Computed values

r²SCAN predicts that the (0001) facet of Pd3Pb2Se2 in R-3m (terminated by half a layer of Pb, with Se beneath) has an outward relaxation of surface Pb atoms relative to the slab center of -0.24 angstrom.

r2SCAN+rVV10 gives the (001) facet of SrCl2·2H2O in C2/c (H-terminated, with O and H beneath) an outward relaxation of surface H atoms relative to the slab center of -0.57 angstrom.

r2SCAN+rVV10 predicts that the (100) facet of Ba5Fe4S11 in Pmn21 (S-terminated, with Ba and BaS beneath) has an outward relaxation of surface S atoms relative to the slab center of 0.38 angstrom.

r2SCAN+rVV10 gives the (11-20) surface of wurtzite CdTe in P63mc (ending in CdTe over CdTe) an outward relaxation of surface Cd atoms relative to the slab center of -0.61 angstrom and an outward relaxation of surface Te atoms relative to the slab center of 0.21 angstrom.

r2SCAN+U predicts that the (010) facet of cobalt orthoborate in Pnnm (O-terminated, with half a layer of B, 2 O and 3 Co beneath) has an outward relaxation of surface O atoms relative to the slab center of -0.09 angstrom.

r²SCAN predicts that the (210) facet of rubidium tetrafluoroborate in Pnma (F-terminated, with F and RbBF2 beneath) has an outward relaxation of surface F atoms relative to the slab center of -0.02 angstrom.

r²SCAN predicts that the (001) facet of BaAg2O2 in I41/amd (terminated by half a layer of Ag, with O beneath) has an outward relaxation of surface Ag atoms relative to the slab center of -1.11 angstrom.

r²SCAN gives the (10-10) facet of Ba2La3Si7 in P-62m (Si-terminated, with Ba beneath) an outward relaxation of surface Si atoms relative to the slab center of -0.23 angstrom.

r2SCAN+rVV10 predicts that the (10-11) surface of BiInS2 in R-3m (ending in half a plane of Bi over S) has an outward relaxation of surface Bi atoms relative to the slab center of -0.92 angstrom.

r²SCAN gives the (001) surface of brezinaite (Cr3S4) in C2/m (ending in half a plane of Cr over S) an outward relaxation of surface Cr atoms relative to the slab center of -1.03 angstrom.

r2SCAN+rVV10 predicts that the (100) facet of MnAsS4 in C2/m (terminated by 2 S, with MnAs beneath) has an outward relaxation of surface S atoms relative to the slab center of 0.00 angstrom.

r²SCAN predicts that the (201) surface of Ti4C3O in Cmmm (ending in Ti4C3O over Ti4C3O) has an outward relaxation of surface C atoms relative to the slab center of 0.04 angstrom and an outward relaxation of surface O atoms relative to the slab center of -0.05 angstrom.

r²SCAN gives the (0001) surface of CaCO3 in P321 (ending in half a plane of Ca over CO3) an outward relaxation of surface Ca atoms relative to the slab center of -0.28 angstrom.

r²SCAN predicts that the (0001) facet of K2Sn(NH2)6 in R-3 (K-terminated, with 3 H beneath) has an outward relaxation of surface K atoms relative to the slab center of -2.07 angstrom.

r²SCAN predicts that the (110) facet of Sr3Al2P4 in C2/c (AlP-terminated, with Sr beneath) has an outward relaxation of surface Al atoms relative to the slab center of -0.45 angstrom and an outward relaxation of surface P atoms relative to the slab center of 0.15 angstrom.

r2SCAN+rVV10 predicts that the (100) facet of CsSbSe2 in P21/c (Sb-terminated, with Se beneath) has an outward relaxation of surface Sb atoms relative to the slab center of 0.00 angstrom.